DFT results

Calculations on V2Mo2O7 (space group C2/m) with PET-OMat-S (machine-learned potential) (remark: doubtful: it relaxed to a cell whose proportions differ from the given one's by over 8%) yield a bulk modulus of 118 GPa.
With r²SCAN+rVV10, we obtain for As2S3 (space group I213) a bulk modulus of 5 GPa. Measurements on As2S3 (amorphous) find a bulk modulus of 13 GPa.
With r²SCAN, we obtain for CaIn2TiO6 (space group R3) a bulk modulus of 164 GPa.
With r²SCAN+rVV10, we obtain for Ca6Bi3As (space group P21/c) a bulk modulus of 34 GPa.
Calculations on Th2Sb3Se (space group P4mm) with r²SCAN+rVV10 yield a bulk modulus of 84 GPa.
Calculations on Al3B2P5 (space group R3m) with GGA-PBEsol yield a bulk modulus of 102 GPa.
With r²SCANh, we obtain for zinc-blende aluminium phosphide (space group F-43m) a bulk modulus of 92 GPa. In experiments on it, the bulk modulus is 95 GPa.
With GGA-PBEsol, we obtain for Sc3Rh2Ag (space group P4/mmm) a bulk modulus of 121 GPa.
Calculations on Ba3SrN4Br2 (space group P1) with PET-OMat-S (machine-learned potential) yield a bulk modulus of 34 GPa.
Calculations on NiAs-type nickel monosulfide with GGA-PBE yield a bulk modulus of 137 GPa. When it is measured, the bulk modulus is 156 GPa (NiAs type, isothermal, powder XRD).
Calculations on C30H32N2O2S2Si2 (space group P-1) with r²SCAN+rVV10 yield a bulk modulus of 11 GPa.
Calculations on CaBr2 (space group Pnma) with r²SCAN yield a bulk modulus of 14 GPa.
With r²SCAN, we obtain for SrMnGa3 (space group Pm-3m) a bulk modulus of 58 GPa.
Calculations on Pd8In (space group I4/mmm) with r²SCAN yield a bulk modulus of 176 GPa.
With r²SCAN, we obtain for SrMgPt (space group P4/nmm) a bulk modulus of 52 GPa.
With r²SCAN+rVV10, we obtain for Ta2PdSe6 (space group C2/m) a bulk modulus of 42 GPa.
Calculations on copper(II) tungstate (space group P21/c) with r²SCAN yield a bulk modulus of 190 GPa. When CuWO4 (P-1) is measured, the bulk modulus is 139 GPa.
Calculations on Ti4CrRh3 (space group P4/mmm) with r²SCAN yield a bulk modulus of 184 GPa.
With r²SCAN, we obtain for Mg2HfTiN4 (space group P2/m) a bulk modulus of 206 GPa.
Calculations on Hf5NbC6 (space group C2/m) with r²SCAN yield a bulk modulus of 258 GPa.
With r²SCAN+rVV10, we obtain for cadmium sulphide (space group R3m) a bulk modulus of 63 GPa. In the lab, CdS (P63mc) shows a bulk modulus of 62 GPa.
Calculations on NbVSe8 (space group P422) with r²SCAN yield a bulk modulus of 50 GPa.
Calculations on β-ditantalum hydride (space group C222) with r²SCAN yield a bulk modulus of 214 GPa.
Calculations on RuZn2Ga (space group P21/m) with r²SCAN yield a bulk modulus of 146 GPa.